Computed values

MgRuO4 (space group Pnc2) / TM / unit cell volume (Z = 2): 126.4 Å³
YCo3Si (space group R-3m) / r2SCAN / unit cell volume (hexagonal axes, 90 atoms): 1258 Å³ / volume per atom: 13.98 Å³
TiPtHg (space group P4/nmm) / r2SCAN / volume of the conventional unit cell: 106.7 Å³ / number of formula units Z: 2 / volume per atom: 17.78 Å³
BeHgS2 (space group R3m) / revPBE+D3(BJ) / cell volume V (hexagonal axes, Z = 3): 225.0 Å³ / volume per atom: 18.75 Å³
La3NiGe6 (space group Cmcm) / PBE / cell volume V (40 atoms): 913.2 Å³
Pb2ZnF6 (space group Cm) / HSE06 / cell volume (18 atoms): 271.8 Å³
zinc-blende tin carbide (space group F-43m) / LDA / unit cell volume: 125.0 Å³ / number of formula units Z: 4 / volume per atom: 15.63 Å³
Tl2SiS3 (space group P-1) / PBE / unit cell volume (12 atoms): 384.1 Å³